Simulation summary

compound & symmetry & functional & abs. cross section per particle volume (small sphere in water, 400–700 nm) [μm²/μm³] & abs. cross section per particle volume (small sphere in water, 700–1350 nm) [μm²/μm³] \\
\hline
Ac2AgOsO8 & P-1 & r2SCAN & 17 & 4.2 \\
HfFe3B2 & P6/mmm & r2SCAN & 15 & 4.2 \\
BaMgIr & P4/nmm & r2SCAN & 17 & 6.5 \\
ZrTaCo2Ir2Zn2 & P-4m2 & r2SCAN & 10 & 5.3 \\
Hf4MnIr3 & I4/mmm & r2SCAN & 12 & 6.2 \\
Ba2Au3Zn4Al & P-4m2 & r2SCAN & 22 & 4.7 \\
Fe6NiGaN2 & Fm-3m & r2SCAN & 14 & 6.7 \\
V4W5Mo2 & C2/m & r2SCAN & 11 & 4.1 \\
YbPd2SiP & I4mm & r2SCAN & 20 & 7.8 \\
NbW & P4/nmm & r2SCAN & 12 & 4.4 \\
MgRh3In2 & Cmmm & r2SCAN & 19 & 5.9 \\
AcPt2Pb & Pmma & r2SCAN & 17 & 5.4 \\